Formula; Symmetry; Theory; Vibrational entropy S_vib at T = 50 K [J/(mol K)]; Vibrational entropy S_vib at T = 100 K [J/(mol K)]; Vibrational entropy S_vib at T = 200 K [J/(mol K)]; Vibrational entropy S_vib at T = 298 K [J/(mol K)]; Vibrational entropy S_vib at T = 600 K [J/(mol K)]; Vibrational entropy S_vib at T = 1000 K [J/(mol K)]
In₂S₂SeSi; P-1; r2SCAN+rVV10; 57.6; 115.2; 192.6; 244.8; 343.8; 418.8
ErV2Al20; Fd-3m; r²SCAN; 30; 138; 382; 573; 948; 1235
STeZn₂; P-4m2; r²SCAN; 19.2; 52.4; 106.0; 142.0; 209.6; 260.0
Co₃MnTe₄; P-43m; r²SCAN; 51.2; 128.8; 243.2; 318.4; 454.4; 556.0
CuHf₅Sb₃; P6₃/mcm; r²SCAN; 42.3; 132.3; 264.6; 349.2; 504.0; 617.4
La₃NOS₂; C2/m; r²SCAN; 18.9; 65.1; 146.3; 205.1; 319.9; 407.4
Al₂SSe₂; C2/m; r2SCAN+rVV10; 14.5; 45.5; 102.0; 144.0; 225.5; 288.0
hexagonal CsF₃Ni; -; r2SCAN+U; 25.0; 58.0; 114.0; 156.0; 237.5; 300.0
LaRbSe₂; R-3m; r2SCAN+rVV10; 28.4; 74.8; 136.8; 175.2; 244.0; 294.8
SrRuO4; I41/a; r²SCAN; 15.6; 49.2; 108.0; 151.8; 242.4; 315.6
AgCr₂O₈Y; I-4m2; r²SCAN; 26; 85; 190; 272; 446; 590
Ga₅P₃Se₃; Pmm2; r²SCAN; 35; 109; 239; 333; 515; 652